Q: What does r2SCAN meta-GGA give for Mg₃Hf₂ZrN₆ [C2/m, monoclinic]?
A: The Cv (T = 50 K) is 25 J/(mol K), the Cv (T = 100 K) is 80 J/(mol K), the Cv (T = 200 K) is 176 J/(mol K), the Cv (T = 298 K) is 227 J/(mol K), the Cv (T = 600 K) is 277 J/(mol K) and the Cv (T = 1000 K) is 292 J/(mol K).

Q: What does PBEsol+DMFT give for Co2CrS4 [P-42m]?
A: The electronic specific heat coefficient is 39.361 mJ/(mol K²).